First-principles data

Crystal; Space group; Case; Theory; Remark; Result; observed
orthorhombic Rb₂CuTaSe₄; Fddd; -; r²SCAN+rVV10; -; "highest phonon frequency 296 cm-1; highest longitudinal phonon frequency at gamma 296 cm-1; mean phonon frequency 123 cm-1; Debye temperature of the mean phonon frequency 237 K; widest phonon gap 79 cm-1; zero point energy 22.9 meV/atom"; -
B2 CoFe; Pm3̄m; -; LDA; -; "density of states within about 0.4 eV of the Fermi level 1.017 states/eV per atom; spin polarisation near the Fermi level -65.06 %; largest spin moment on one atom 2.626 μB"; ordered moment = 3.05 μB (ordered CsCl type, for Fe, approximate)
Ba2Al6O11; Pnnm; -; r²SCAN; -; bulk modulus 126 GPa; -
tetragonal Ca₂Ag₄Zn₃Ga; P4̄m2; -; r²SCAN; -; "width of hyperbolic range 0.00 eV; mean interband ε2 from 800 to 2500 nm 43"; -
Ga2Te5; I4/m; Br on Te's site, site 8h at 0.19 0.33 0; r²SCAN+rVV10 with HSE06 band edges; further charges may be stable; "transition level above valence band (+1/0) 1.24 eV; transition level below conduction band (+1/0) 0.27 eV"; -
orthorhombic SiS₂(010)/orthorhombic PbBi₂S₄(001); -; -; r²SCAN+rVV10; -; "work of separation 0.221 J/m²; shortest distance across 3.39 Å; interface dipole -0.202 eV"; -
monoclinic As₂Se₂S; C2/m; -; r²SCAN + spin-orbit coupling; The undoped crystal's own electrons and holes change the coefficient by 10 μV/K or more up to 10¹⁹ per cm³ at 900 K, and the second set's often at heavier doping and lower temperature too. Those values hang on the gap, and on giving electrons and holes the same relaxation time. r2SCAN usually makes a gap too narrow. HSE06 gives these bands a gap of 1.18 eV; "undoped conductivity over relaxation time (best conducting, 600 K) 0.0033 ×10¹⁸ per Ω m s; undoped conductivity over relaxation time (best conducting, 900 K) 0.11 ×10¹⁸ per Ω m s; undoped conductivity over relaxation time (second, 600 K) 0.0017 ×10¹⁸ per Ω m s; undoped conductivity over relaxation time (second, 900 K) 0.047 ×10¹⁸ per Ω m s; undoped conductivity over relaxation time (third, 600 K) 0.00037 ×10¹⁸ per Ω m s; undoped conductivity over relaxation time (third, 900 K) 0.011 ×10¹⁸ per Ω m s"; -
a-IZO (In:Zn = 72:28); -; -; r²SCAN+rVV10; a learned potential made the glass; density 6.61 g/cm³; -
Sc3CuGaAl2Ge2; Amm2; -; r²SCAN; -; "electron-phonon coupling constant λ 0.389; electrons' mean free path at 300 K 5.859 nm"; -
trigonal CaBiRuO₆; P3̄1c; -; r²SCAN; -; distance to the next valence band of its spin 0.00 eV; -
La2Re3B7; Pcca; -; r²SCAN; -; "electrons per atom (filled shells, La 5d) 2.0; band centre from the Fermi level (filled shells, La 5d) -3.31 eV; electrons per atom (filled shells, La 4f) 0.2; band centre from the Fermi level (filled shells, La 4f) -1.96 eV; electrons per atom (filled shells, Re 5d) 5.8; band centre from the Fermi level (filled shells, Re 5d) -3.37 eV"; -
Ba2Ti4O9F2; C2/m; holes; HSE06 + spin-orbit coupling; The holes are so heavy that they may hop rather than move in bands, which the calculation assumes; "Seebeck coefficient at 300 K (doping 1e+18 per cm³) 784 μV/K; Seebeck coefficient at 300 K (doping 1e+19 per cm³) 586 μV/K; Seebeck coefficient at 300 K (doping 1e+20 per cm³) 387 μV/K; Seebeck coefficient at 300 K (doping 1e+21 per cm³) 188 μV/K"; -
tetragonal AgZnVO₄; I4̄; Zn(Ag); r²SCAN with HSE06 band edges; further charges may be stable; "zero phonon line (hole capture at charge 0) 2.84 eV; relaxation energy (hole capture at charge 0) 0.31 eV; emission peak if radiative (hole capture at charge 0) 2.53 eV; emission width at 300 K (hole capture at charge 0) 0.30 eV"; -
full-Heusler ScAu₂Al; -; -; r²SCAN; -; "unscreened plasma energy of free electrons 6.25 eV; lowest plasmon 12.67 eV; plasmonic quality −ε1/ε2 at 633 nm 0.79; sunlight absorbed by an opaque piece 36 %; daylight through a 10 nm film 37 %; mean interband ε2 from 800 to 2500 nm 26"; -
trigonal BaIrV₂O₈; P3̄; -; HSE06; -; computed band gap 1.3 eV; -
Mg7SiN6; Ibam; -; r²SCAN, without spin-orbit coupling, at 300 K; -; "density-of-states mass of the electrons 0.28 mₑ; density-of-states mass of the holes 1.32 mₑ"; -